Calculated properties

- orthorhombic Au₃Cu [Pmmn]: DFT (PBEsol) conventional cell volume 125.8 Å³, number of atoms in the cell 8
- Ga6NP5 [Pmm2]: DFT-LDA conventional cell volume 217.1 Å³, number of atoms in the cell 12, volume per atom 18.09 Å³
- trigonal AgCu₂ [P-3m1]: r2SCAN meta-GGA conventional cell volume (3 atoms) 40.85 Å³, volume per atom 13.62 Å³
- cubic Li₂Pt₃B [P4₃32]: B3LYP conventional cell volume 325.4 Å³, number of atoms in the cell 24
- orthorhombic Cs₂RbI₃ [Cmcm]: HSEsol conventional cell volume (Z = 4) 1164 Å³, volume per atom 48.49 Å³
- hexagonal Cs₃TeSe [P-6]: r2SCAN+rVV10 conventional cell volume (10 atoms) 468.5 Å³, volume per atom 46.85 Å³
- orthorhombic WMoO₆ [Pnma]: r2SCAN meta-GGA conventional cell volume 462.4 Å³, number of formula units Z 4, volume per atom 14.45 Å³
- tetragonal HfCo₄B₄ [P4₂/n]: r2SCAN meta-GGA conventional cell volume 164.0 Å³, number of atoms in the cell 18
- monoclinic Ni₃Cd₂Sn₂ [C2/m]: DFT (PBE) conventional cell volume 254.1 Å³, number of formula units Z 2, volume per atom 18.15 Å³
- monoclinic LiNi₃AlO₅ [Cm]: r2SCAN+U conventional cell volume (20 atoms) 174.4 Å³
- Mg3ZnSi4N8 [P1]: DFT (PBE) conventional cell volume 172.5 Å³, number of atoms in the cell 16
- Cd2HgZnSe4 [I-4]: Stillinger-Weber (force field) conventional cell volume (16 atoms) 424.0 Å³, volume per atom 26.50 Å³
- GeSnO4 [C2]: DFT (PBEsol) conventional cell volume 446.0 Å³, number of formula units Z 4
- Ba4RhI5 [C2/m]: r2SCAN+rVV10 conventional cell volume (20 atoms) 904.0 Å³
- hexagonal Zr₂SnB [P6₃/mmc]: r2SCAN meta-GGA conventional cell volume 155.4 Å³, number of formula units Z 2
- tetragonal Pt₂Cu₂Al [I4/mmm]: HSE06 hybrid DFT conventional cell volume (10 atoms) 134.7 Å³, volume per atom 13.47 Å³